DFT results

Within HSE, Ga vacancy in wurtzite GaN [P63mc] (remark: shallow levels aren't counted) is found to have a highest stable q of 1 e and a lowest stable charge state of -3 e. Within HSE, a Ca_Ga center in monoclinic Ga₂O₃ (remark: shallow levels aren't counted) is found to have a highest stable q of 1 e and a lowest stable charge state of -1 e. Hᵢ–Sc_Al in w-AlN was studied in HSE (remark: shallow levels aren't counted), where its highest stable q equals 1 e and its lowest stable charge state equals -1 e. Within HSE, Fᵢ–Sn_Si in diamond cubic Si (remark: shallow levels aren't counted) is found to have a highest stable q of 1 e and a lowest stable charge state of -1 e. Within HSE, Y_Sn–Ga_Sn in α-SnO (remark: shallow levels aren't counted) is found to have a highest stable q of 2 e and a lowest stable charge state of 0 e. Within HSE, Hᵢ–In_Zn in zinc-blende ZnSe [#216] (remark: shallow levels aren't counted) is found to have a highest stable q of 2 e and a lowest stable charge state of 0 e. An Oᵢ center in cubic Y₂O₃ was studied in HSE (remark: shallow levels aren't counted), where its highest stable q equals 2 e and its lowest stable charge state equals -2 e. Al_Zr–Al_Hf in ordered Hf₀.₅Zr₀.₅O₂ [#7] (ordered alloy structure) was studied in HSE (remark: the host may rearrange around Al_Hf–Al_Zr(0); shallow levels aren't counted), where its highest stable q equals 0 e. Within HSE, Si_La–Hf_La in hexagonal La₂O₃ (remark: the host may rearrange around Hf_La–Si_La(+5); shallow levels aren't counted) is found to have a highest stable q of 5 e. Y_Ge–Hf_Ge in hexagonal GeO₂ was studied in HSE (remark: the host may rearrange around Hf_Ge–Y_Ge(+2); shallow levels aren't counted), where its highest stable q equals 2 e. Within HSE, Al on Ti's site next to Ga on Ti's site in rutile TiO2 [P42/mnm] (remark: sensitive to the host's soft mode; the host may rearrange around Al_Ti–Ga_Ti(+1); shallow levels aren't counted) is found to have a highest stable q of 1 e. Within HSE, V_Ga–Al_Zn in monoclinic InGaZnO₄ [#10] (ordered alloy structure) (remark: the host may rearrange around Al_Zn–v_Ga(+1); Al_Zn–v_Ga can rearrange into a lower defect; shallow levels aren't counted) is found to have a highest stable q of 1 e.